Calculated properties

r2SCAN gives SrBeGeO₄ (space group Cc) a volume of the unit cell of 355.3 Å³, a number of atoms in the cell of 28 and a volume per atom of 12.69 Å³.
HSE06 gives BeH2 (space group I-42d) a unit cell volume (12 atoms) of 97.08 Å³ and a volume per atom of 8.090 Å³.
optB88-vdW predicts that Mg₂PtAg (space group P4/mmm) has a cell volume of 68.10 Å³ and a number of atoms in the cell of 4.
MS-PBEl predicts that MgTiSe₃ (space group R3̄) has a unit cell volume (hexagonal axes) of 680.2 Å³ and a number of atoms in the cell of 30.
r2SCAN gives Hf2FeH2 (space group I4/mmm) a volume of the unit cell of 113.6 Å³ and a number of formula units Z of 2.
WC predicts that NbCo₂Pt (space group P4/mmm) has a conventional cell volume (Z = 1) of 51.90 Å³.
r2SCAN+rVV10 gives Ag₃NbTe₄ (space group P4̄3m) a conventional cell volume of 254.4 Å³ and a number of formula units Z of 1.
r2SCAN gives LiN₃ (space group R3̄m) a unit cell volume (hexagonal axes, 12 atoms) of 131.4 Å³.
r2SCAN predicts that AgHg₂ScSe₄ (space group I4̄2m) has a volume of the conventional unit cell (16 atoms) of 456.8 Å³ and a volume per atom of 28.55 Å³.
r2SCAN gives Ca6HfS8 (space group Fm-3m) a unit cell volume of 1446 Å³ and a number of formula units Z of 4.
HSE06 predicts that MoO₃ (space group I23) has a cell volume (32 atoms) of 444.5 Å³.
HISS+SOC predicts that InSb (space group P6̄m2) has a unit cell volume (2 atoms) of 53.55 Å³.
r2SCAN+rVV10 predicts that TiNbMnRu (space group F-43m) has a volume of the conventional unit cell of 228.9 Å³ and a number of atoms in the cell of 16.
LDA gives InAl7N8 (space group P3m1) a volume of the unit cell (16 atoms) of 172.8 Å³.
PBEsol+D3(BJ) gives C₄I₄S₃ (space group P1̄) a unit cell volume of 509.3 Å³ and a number of atoms in the cell of 22.
r2SCAN gives Ag₉Sb₈O₂₄ (space group Pm) a unit cell volume (41 atoms) of 551.9 Å³.
SevenNet-l3i5 (machine-learned potential) gives RbAg₂Cl₃ (space group Immm) a conventional cell volume (12 atoms) of 335.1 Å³.
PBE gives tetragonal PbTiO₃ (space group P4mm) a unit-cell volume of 70.26 Å³ and a number of atoms in the cell of 5.
PET-MAD-S 1.6 (machine-learned potential) predicts that gamma''-FeN has a unit cell volume (8 atoms) of 73.52 Å³ and a volume per atom of 9.190 Å³.
r2SCAN+rVV10 gives LiAuCl₂ (space group Ibam) a unit cell volume (16 atoms) of 347.0 Å³.
r2SCAN gives PtCdSi (space group F-43m) a cell volume V (Z = 4) of 226.4 Å³.
LDA predicts that SnGeSe₂ (space group R3̄m) has a volume of the conventional unit cell (hexagonal axes) of 576.7 Å³ and a number of formula units Z of 6.
r2SCAN gives La₂YNi₂B₂N₃ (space group I4/mmm) a cell volume V of 267.6 Å³ and a number of atoms in the cell of 20.
PBEsol predicts that Tl₂TiF₆ (space group P3̄m1) has a conventional cell volume of 143.4 Å³ and a number of formula units Z of 1.
PET-OMat-S (machine-learned potential) gives Na2LaYS4 (space group P2/m) a cell volume V of 195.2 Å³ and a number of atoms in the cell of 8.
PET-MAD-S 1.6 (machine-learned potential) predicts that Tl₂InI₃ (space group Cmmm) has a cell volume V of 459.2 Å³, a number of formula units Z of 2 and a volume per atom of 38.27 Å³.
r2SCAN gives Y2Ir (space group Pnma) a cell volume V (Z = 4) of 293.8 Å³.
r2SCAN gives Li2RhPdH (space group P4/nmm) a unit cell volume (Z = 2) of 107.0 Å³.
r2SCAN0 gives Lu₅Si₃ (space group P6₃/mcm) a unit cell volume of 360.0 Å³ and a number of atoms in the cell of 16.
SevenNet-l3i5 (machine-learned potential) gives BaSrZr₂O₆ (space group Imm2) a volume of the unit cell of 297.8 Å³ and a number of formula units Z of 2.
r2SCAN predicts that TaMnB₄ (space group P6/mmm) has a volume of the unit cell (6 atoms) of 51.36 Å³ and a volume per atom of 8.560 Å³.
r2SCAN+D3(BJ) gives C4H4TlI3N2 (space group P-1) a unit-cell volume (28 atoms) of 580.5 Å³.